Calculated properties

Compound; Symmetry; System; Method; Remark; Result
zinc(II) selenide (ZnSe); -; holes; HSE06 with spin–orbit coupling; -; "thermoelectric power (TEP) at 300 K with doping of 1e+18 per cubic centimetre 495 uV/K; thermoelectric power (TEP) at 300 K with doping of 1e+19 per cubic centimetre 300 uV/K; thermoelectric power (TEP) at 300 K with doping of 1e+20 per cubic centimetre 128 uV/K; thermoelectric power (TEP) at 300 K with doping of 1e+21 per cubic centimetre 43 uV/K"
gallium tantalate (GaTaO4); No. 12; n-type carriers; HSE06 with spin–orbit coupling; -; "thermoelectric power (TEP) at 300 K with doping of 1e+18 per cubic centimetre -661 uV/K; thermoelectric power (TEP) at 300 K with doping of 1e+19 per cubic centimetre -463 uV/K; thermoelectric power (TEP) at 300 K with doping of 1e+20 per cubic centimetre -265 uV/K; thermoelectric power (TEP) at 300 K with doping of 1e+21 per cubic centimetre -85 uV/K"
anatase-type tantalum oxynitride; -; n-type carriers; HSE06 with spin–orbit coupling; -; "thermoelectric power (TEP) at 300 K with doping of 1e+18 per cubic centimetre -421 uV/K; thermoelectric power (TEP) at 300 K with doping of 1e+19 per cubic centimetre -227 uV/K; thermoelectric power (TEP) at 300 K with doping of 1e+20 per cubic centimetre -75 uV/K"
Y2MgPdO6; No. 14; n-type carriers; HSE06 with spin–orbit coupling; -; "thermoelectric power (TEP) at 300 K with doping of 1e+18 per cubic centimetre -679 uV/K; thermoelectric power (TEP) at 300 K with doping of 1e+19 per cubic centimetre -481 uV/K; thermoelectric power (TEP) at 300 K with doping of 1e+20 per cubic centimetre -286 uV/K; thermoelectric power (TEP) at 300 K with doping of 1e+21 per cubic centimetre -114 uV/K"
InNbO3; R-3; holes; r2SCAN with spin–orbit coupling; The undoped crystal's own electrons and holes change the coefficient by 10 μV/K or more up to 10¹⁸ per cm³ at 900 K, and the second set's often at heavier doping and lower temperature too. Those values hang on the gap, and on giving electrons and holes the same relaxation time. r2SCAN usually makes a gap too narrow. HSE06 gives these bands a gap of 1.53 eV; "thermoelectric power (TEP) at 300 K with doping of 1e+18 per cubic centimetre 421 uV/K; thermoelectric power (TEP) at 300 K with doping of 1e+19 per cubic centimetre 229 uV/K; thermoelectric power (TEP) at 300 K with doping of 1e+20 per cubic centimetre 79 uV/K; thermoelectric power (TEP) at 300 K with doping of 1e+21 per cubic centimetre 19 uV/K"
LiMg2Ga; No. 225; holes; r2SCAN with spin–orbit coupling; The undoped crystal's own electrons and holes change the coefficient by 10 μV/K or more up to 10²¹ per cm³ at 300 K, up to 10²¹ at 600 K and up to 10²¹ at 900 K, and the second set's often at heavier doping and lower temperature too. Those values, of which some even have their sign reversed, hang on the overlap, and on giving electrons and holes the same relaxation time. r2SCAN can close a real gap. HSE06 gives these bands no gap; "thermoelectric power (TEP) at 300 K with doping of 1e+18 per cubic centimetre -1 uV/K; thermoelectric power (TEP) at 300 K with doping of 1e+19 per cubic centimetre -1 uV/K; thermoelectric power (TEP) at 300 K with doping of 1e+20 per cubic centimetre -1 uV/K; thermoelectric power (TEP) at 300 K with doping of 1e+21 per cubic centimetre 3 uV/K"
strontium zinc oxide (SrZnO2); No. 152; n-type carriers; r2SCAN with spin–orbit coupling; -; "thermoelectric power (TEP) at 300 K with doping of 1e+18 per cubic centimetre -369 uV/K; thermoelectric power (TEP) at 300 K with doping of 1e+19 per cubic centimetre -182 uV/K; thermoelectric power (TEP) at 300 K with doping of 1e+20 per cubic centimetre -54 uV/K"
β-silver(I) selenide; -; n-type carriers; HSE06 with spin–orbit coupling; -; "thermoelectric power (TEP) at 300 K with doping of 1e+18 per cubic centimetre -59 uV/K; thermoelectric power (TEP) at 300 K with doping of 1e+19 per cubic centimetre -72 uV/K; thermoelectric power (TEP) at 300 K with doping of 1e+20 per cubic centimetre -20 uV/K"
SmRh3C; No. 221; holes; r2SCAN with spin–orbit coupling; The undoped crystal's own electrons and holes change the coefficient by 10 μV/K or more up to 10²⁰ per cm³ at 300 K, up to 10²¹ at 600 K and up to 10²¹ at 900 K, and the second set's often at heavier doping and lower temperature too. Those values, of which some even have their sign reversed, hang on the overlap, and on giving electrons and holes the same relaxation time. r2SCAN can close a real gap. In the DFT code and without spin-orbit coupling, HSE06 gives these bands no gap; "thermoelectric power (TEP) at 300 K with doping of 1e+18 per cubic centimetre -8 uV/K; thermoelectric power (TEP) at 300 K with doping of 1e+19 per cubic centimetre -8 uV/K; thermoelectric power (TEP) at 300 K with doping of 1e+20 per cubic centimetre -7 uV/K; thermoelectric power (TEP) at 300 K with doping of 1e+21 per cubic centimetre -2 uV/K"
TlHg5Cl11; C2/m; holes; HSE06 with spin–orbit coupling; -; thermoelectric power (TEP) at 300 K with doping of 1e+18 per cubic centimetre 639 uV/K
gallium(III) phosphide (GaP); -; n-type carriers; r2SCAN with spin–orbit coupling; -; "thermoelectric power (TEP) at 300 K with doping of 1e+18 per cubic centimetre -524 uV/K; thermoelectric power (TEP) at 300 K with doping of 1e+19 per cubic centimetre -328 uV/K; thermoelectric power (TEP) at 300 K with doping of 1e+20 per cubic centimetre -147 uV/K; thermoelectric power (TEP) at 300 K with doping of 1e+21 per cubic centimetre -56 uV/K"
beta-tungsten diphosphide; -; holes; HSE06 with spin–orbit coupling; -; "thermoelectric power (TEP) at 300 K with doping of 1e+18 per cubic centimetre 3 uV/K; thermoelectric power (TEP) at 300 K with doping of 1e+19 per cubic centimetre 3 uV/K; thermoelectric power (TEP) at 300 K with doping of 1e+20 per cubic centimetre 3 uV/K; thermoelectric power (TEP) at 300 K with doping of 1e+21 per cubic centimetre 2 uV/K"
K2Cu2ThS4; No. 12; n-type carriers; HSE06 with spin–orbit coupling; -; "thermoelectric power (TEP) at 300 K with doping of 1e+18 per cubic centimetre -547 uV/K; thermoelectric power (TEP) at 300 K with doping of 1e+19 per cubic centimetre -350 uV/K; thermoelectric power (TEP) at 300 K with doping of 1e+20 per cubic centimetre -158 uV/K; thermoelectric power (TEP) at 300 K with doping of 1e+21 per cubic centimetre -26 uV/K"
HfNi3; No. 166; n-type carriers; HSE06 with spin–orbit coupling; -; "thermoelectric power (TEP) at 300 K with doping of 1e+18 per cubic centimetre -9 uV/K; thermoelectric power (TEP) at 300 K with doping of 1e+19 per cubic centimetre -9 uV/K; thermoelectric power (TEP) at 300 K with doping of 1e+20 per cubic centimetre -9 uV/K; thermoelectric power (TEP) at 300 K with doping of 1e+21 per cubic centimetre -6 uV/K"
Ag2BO2F; No. 63; holes; HSE06 with spin–orbit coupling; -; "thermoelectric power (TEP) at 300 K with doping of 1e+18 per cubic centimetre 672 uV/K; thermoelectric power (TEP) at 300 K with doping of 1e+19 per cubic centimetre 473 uV/K; thermoelectric power (TEP) at 300 K with doping of 1e+20 per cubic centimetre 275 uV/K; thermoelectric power (TEP) at 300 K with doping of 1e+21 per cubic centimetre 89 uV/K"
Ge3Si13; No. 1; n-type carriers; HSE06 with spin–orbit coupling; -; "thermoelectric power (TEP) at 300 K with doping of 1e+18 per cubic centimetre -501 uV/K; thermoelectric power (TEP) at 300 K with doping of 1e+19 per cubic centimetre -304 uV/K; thermoelectric power (TEP) at 300 K with doping of 1e+20 per cubic centimetre -125 uV/K; thermoelectric power (TEP) at 300 K with doping of 1e+21 per cubic centimetre -38 uV/K"
KPO2F2; Pnma; electrons; HSE06 with spin–orbit coupling; -; "thermoelectric power (TEP) at 300 K with doping of 1e+18 per cubic centimetre -419 uV/K; thermoelectric power (TEP) at 300 K with doping of 1e+19 per cubic centimetre -227 uV/K; thermoelectric power (TEP) at 300 K with doping of 1e+20 per cubic centimetre -75 uV/K"
tetragonal SrC2; I4/mmm; electrons; r2SCAN with spin–orbit coupling; -; "thermoelectric power (TEP) at 300 K with doping of 1e+18 per cubic centimetre -478 uV/K; thermoelectric power (TEP) at 300 K with doping of 1e+19 per cubic centimetre -282 uV/K; thermoelectric power (TEP) at 300 K with doping of 1e+20 per cubic centimetre -112 uV/K; thermoelectric power (TEP) at 300 K with doping of 1e+21 per cubic centimetre -27 uV/K"
α-lanthanum metaborate; -; holes; r2SCAN with spin–orbit coupling; -; "thermoelectric power (TEP) at 300 K with doping of 1e+18 per cubic centimetre 725 uV/K; thermoelectric power (TEP) at 300 K with doping of 1e+19 per cubic centimetre 527 uV/K; thermoelectric power (TEP) at 300 K with doping of 1e+20 per cubic centimetre 330 uV/K; thermoelectric power (TEP) at 300 K with doping of 1e+21 per cubic centimetre 142 uV/K"
KCu2NbS4; No. 40; n-type carriers; HSE06 with spin–orbit coupling; -; "thermoelectric power (TEP) at 300 K with doping of 1e+18 per cubic centimetre -687 uV/K; thermoelectric power (TEP) at 300 K with doping of 1e+19 per cubic centimetre -489 uV/K; thermoelectric power (TEP) at 300 K with doping of 1e+20 per cubic centimetre -294 uV/K; thermoelectric power (TEP) at 300 K with doping of 1e+21 per cubic centimetre -117 uV/K"
tantala (Ta2O5); No. 55; n-type carriers; r2SCAN with spin–orbit coupling; -; "thermoelectric power (TEP) at 300 K with doping of 1e+18 per cubic centimetre -511 uV/K; thermoelectric power (TEP) at 300 K with doping of 1e+19 per cubic centimetre -315 uV/K; thermoelectric power (TEP) at 300 K with doping of 1e+20 per cubic centimetre -139 uV/K; thermoelectric power (TEP) at 300 K with doping of 1e+21 per cubic centimetre -53 uV/K"
Bi2OF4; No. 15; n-type carriers; r2SCAN with spin–orbit coupling; -; "thermoelectric power (TEP) at 300 K with doping of 1e+18 per cubic centimetre -626 uV/K; thermoelectric power (TEP) at 300 K with doping of 1e+19 per cubic centimetre -428 uV/K; thermoelectric power (TEP) at 300 K with doping of 1e+20 per cubic centimetre -236 uV/K; thermoelectric power (TEP) at 300 K with doping of 1e+21 per cubic centimetre -72 uV/K"
CdV2O6; C2/m; holes; HSE06 with spin–orbit coupling; -; "thermoelectric power (TEP) at 300 K with doping of 1e+18 per cubic centimetre 787 uV/K; thermoelectric power (TEP) at 300 K with doping of 1e+19 per cubic centimetre 588 uV/K; thermoelectric power (TEP) at 300 K with doping of 1e+20 per cubic centimetre 390 uV/K; thermoelectric power (TEP) at 300 K with doping of 1e+21 per cubic centimetre 195 uV/K"
beta-silver gallium oxide; -; holes; r2SCAN with spin–orbit coupling; "The undoped crystal's own electrons and holes change the coefficient by 10 μV/K or more up to 10¹⁹ per cm³ at 600 K and up to 10²⁰ at 900 K, and the second set's often at heavier doping and lower temperature too. Those values, of which some even have their sign reversed, hang on the gap, and on giving electrons and holes the same relaxation time. r2SCAN usually makes a gap too narrow. HSE06 gives these bands a gap of 1.78 eV; The holes are so heavy that they may hop rather than move in bands, which the calculation assumes"; "thermoelectric power (TEP) at 300 K with doping of 1e+18 per cubic centimetre 781 uV/K; thermoelectric power (TEP) at 300 K with doping of 1e+19 per cubic centimetre 583 uV/K; thermoelectric power (TEP) at 300 K with doping of 1e+20 per cubic centimetre 385 uV/K; thermoelectric power (TEP) at 300 K with doping of 1e+21 per cubic centimetre 188 uV/K"
indium monoselenide (InSe); No. 139; n-type carriers; HSE06 with spin–orbit coupling; -; "thermoelectric power (TEP) at 300 K with doping of 1e+18 per cubic centimetre -160 uV/K; thermoelectric power (TEP) at 300 K with doping of 1e+19 per cubic centimetre -244 uV/K; thermoelectric power (TEP) at 300 K with doping of 1e+20 per cubic centimetre -95 uV/K; thermoelectric power (TEP) at 300 K with doping of 1e+21 per cubic centimetre -21 uV/K"
zirconium(IV) sulfide (ZrS2); No. 166; n-type carriers; HSE06 with spin–orbit coupling; -; "thermoelectric power (TEP) at 300 K with doping of 1e+18 per cubic centimetre -537 uV/K; thermoelectric power (TEP) at 300 K with doping of 1e+19 per cubic centimetre -340 uV/K; thermoelectric power (TEP) at 300 K with doping of 1e+20 per cubic centimetre -158 uV/K; thermoelectric power (TEP) at 300 K with doping of 1e+21 per cubic centimetre -45 uV/K"
rutile stannic oxide; -; holes; HSE06 with spin–orbit coupling; -; "thermoelectric power (TEP) at 300 K with doping of 1e+18 per cubic centimetre 538 uV/K; thermoelectric power (TEP) at 300 K with doping of 1e+19 per cubic centimetre 341 uV/K; thermoelectric power (TEP) at 300 K with doping of 1e+20 per cubic centimetre 162 uV/K; thermoelectric power (TEP) at 300 K with doping of 1e+21 per cubic centimetre 52 uV/K"
TeO3; R-3c; holes; r2SCAN with spin–orbit coupling; -; "thermoelectric power (TEP) at 300 K with doping of 1e+18 per cubic centimetre 758 uV/K; thermoelectric power (TEP) at 300 K with doping of 1e+19 per cubic centimetre 560 uV/K; thermoelectric power (TEP) at 300 K with doping of 1e+20 per cubic centimetre 362 uV/K; thermoelectric power (TEP) at 300 K with doping of 1e+21 per cubic centimetre 167 uV/K"
AgGaSiO4; I-4; holes; HSE06 with spin–orbit coupling; -; "thermoelectric power (TEP) at 300 K with doping of 1e+18 per cubic centimetre 767 uV/K; thermoelectric power (TEP) at 300 K with doping of 1e+19 per cubic centimetre 569 uV/K; thermoelectric power (TEP) at 300 K with doping of 1e+20 per cubic centimetre 372 uV/K; thermoelectric power (TEP) at 300 K with doping of 1e+21 per cubic centimetre 187 uV/K"
HfNb3O6; R-3; holes; HSE06 with spin–orbit coupling; -; "thermoelectric power (TEP) at 300 K with doping of 1e+18 per cubic centimetre 632 uV/K; thermoelectric power (TEP) at 300 K with doping of 1e+19 per cubic centimetre 435 uV/K; thermoelectric power (TEP) at 300 K with doping of 1e+20 per cubic centimetre 241 uV/K; thermoelectric power (TEP) at 300 K with doping of 1e+21 per cubic centimetre 81 uV/K"
BeCdGe2P4; No. 82; n-type carriers; HSE06 with spin–orbit coupling; -; "thermoelectric power (TEP) at 300 K with doping of 1e+18 per cubic centimetre -416 uV/K; thermoelectric power (TEP) at 300 K with doping of 1e+19 per cubic centimetre -231 uV/K; thermoelectric power (TEP) at 300 K with doping of 1e+20 per cubic centimetre -106 uV/K; thermoelectric power (TEP) at 300 K with doping of 1e+21 per cubic centimetre -56 uV/K"
AgCu2VSe4; No. 111; n-type carriers; r2SCAN with spin–orbit coupling; The undoped crystal's own electrons and holes change the coefficient by 10 μV/K or more up to 10¹⁸ per cm³ at 600 K and up to 10¹⁹ at 900 K, and the second set's often at heavier doping and lower temperature too. Those values, of which some even have their sign reversed, hang on the gap, and on giving electrons and holes the same relaxation time. r2SCAN usually makes a gap too narrow. HSE06 gives these bands a gap of 1.59 eV; "thermoelectric power (TEP) at 300 K with doping of 1e+18 per cubic centimetre -669 uV/K; thermoelectric power (TEP) at 300 K with doping of 1e+19 per cubic centimetre -472 uV/K; thermoelectric power (TEP) at 300 K with doping of 1e+20 per cubic centimetre -281 uV/K; thermoelectric power (TEP) at 300 K with doping of 1e+21 per cubic centimetre -122 uV/K"